Co3PuB2 [P6/mmm, #191] / derived from r2SCAN and from harmonic phonons (PBEsol) / harmonic heat capacity per volume at 298 K by PBEsol: 3.15 MJ/(m³·K)
Li2Ni2CoO5 [C2/m] / derived from r2SCAN+U and from harmonic phonons (PBEsol) / harmonic heat capacity per volume at 298 K by PBEsol: 3.89 MJ/(m³·K)
FeMgGd2O6 [R-3, #148] / derived from r2SCAN+U and from harmonic phonons (PBEsol) / harmonic heat capacity per volume at 298 K by PBEsol: 2.95 MJ/(m³·K)
GeO2 [P-31m, #162] / derived from r2SCAN and from harmonic phonons (PBEsol) / harmonic heat capacity per volume at 298 K by PBEsol: 3.17 MJ/(m³·K)